First-principles data

* Cs2Cu(CO3)2 (Fdd2): DFT-r2SCAN distance to the next valence band of its spin 0.27 eV
* PuLi2AsN (I4/mcm, no. 140): DFT-r2SCAN distance to the next valence band of its spin 0.03 eV
* GdB3F12 (P63/m, no. 176): DFT-r2SCAN distance to the next valence band of its spin 0.00 eV, distance to the valence top of the other spin 0.02 eV
* VNdO3 (P-1, no. 2): r2SCAN+U distance to the next valence band of its spin 0.00 eV